Simulation summary

triclinic PbZnSn2Cl8 (P-1) / r2SCAN+rVV10 shifted to the HSE06 gap / direct absorption onset at α = 1 μm⁻¹: 3.93 eV / calculated optical absorption onset relative to Eg: 0.10 eV / direct absorption onset at α = 10 μm⁻¹: 4.15 eV / direct-transition absorption coefficient α(589 nm): 0.00 per μm / photovoltaic efficiency limit of a 0.5 μm film from direct optical transitions: 0.1 %
monoclinic SnP2O7 (P2_1/c) / r2SCAN shifted to the HSE06 gap / direct absorption onset at α = 1 μm⁻¹: 6.95 eV / calculated optical absorption onset relative to Eg: 0.70 eV / direct absorption onset at α = 10 μm⁻¹: 7.34 eV / direct-transition absorption coefficient α(589 nm): 0.00 per μm / photovoltaic efficiency limit of a 0.5 μm film from direct optical transitions: 0.0 %
tetragonal PbCo2F8 (I-42m) / r2SCAN+U shifted to the HSE06 gap / direct absorption onset at α = 1 μm⁻¹: 3.19 eV / calculated optical absorption onset relative to Eg: 0.23 eV / direct absorption onset at α = 10 μm⁻¹: 4.23 eV / direct-transition absorption coefficient α(589 nm): 0.00 per μm / photovoltaic efficiency limit of a 0.5 μm film from direct optical transitions: 2.5 %
rhombohedral Na4Pm3YS8 (R-3m) / r2SCAN shifted to the HSE06 gap (remark: 4f levels left out) / direct absorption onset at α = 1 μm⁻¹: 3.74 eV / calculated optical absorption onset relative to Eg: 0.64 eV / direct absorption onset at α = 10 μm⁻¹: 3.84 eV / direct-transition absorption coefficient α(589 nm): 0.00 per μm / photovoltaic efficiency limit of a 0.5 μm film from direct optical transitions: 0.6 %